First-principles data

formula  space group  case  method  remark  result  expt.
Ag2Ga2Te3Se  C2  Te vacancy, site 2a at 0 0.71 0, in the growth that favours it most  r2SCAN+rVV10 with HSE06 band edges  further charges may be stable  defect formation energy at mid-gap 2.23 eV  -
Mn₂Pd₆Pt  C2/m  -  DFT-r2SCAN  -  Vzz at the Mn nucleus -0.96 ×10²¹ V/m²; asymmetry parameter of the electric field gradient at Mn 0.80; magnitude of e²qQ/h at the Mn site 7.63 MHz; highest Mn NQR frequency 2.09 MHz  -
monoclinic VO₂  P2₁/c  -  r2SCAN+U  -  calculated Eg (direct) 0.62 eV  -
SbRhF₆  R-3  -  DFT-PBEsol  -  harmonic average of the effective mass of holes over crystal directions 3.706 m₀  -
Si₂Se  Cmcm  Se-site S (S_Se), in the growth that favours it most  r2SCAN+rVV10 with HSE06 band edges  -  E_form at the VBM (q = 0) 0.17 eV  -
gamma-UO₃  I4₁/amd  -  DFT-r2SCAN  -  ΔHf -3.21 eV per atom  UO3 (γ): formation enthalpy = -1223.8 kJ/mol (298.15 K)
CrNiP  Pnma  u: 6.4, j: 0.35, double counting: fixed, bands: pbesol, kelvin: 600  PBEsol+DMFT at 600 K with U = 6.4 eV, J = 0.35 eV and a fixed double counting, paramagnetic  -  DMFT gap in the paramagnetic phase 0.0 eV; mass renormalisation factor within DMFT 1.63; Sommerfeld coefficient γ per formula unit from DMFT 19.9 mJ/(mol K²); maximum persistent local magnetic moment along one axis in the paramagnetic state (DMFT) 0.80 μB; maximum instantaneous local moment along a single axis (DMFT) 1.98 μB  -
WCr₂PtC  P4/mmm  -  PBEsol+SOC  -  magnetic moment 0.00 μB per atom  -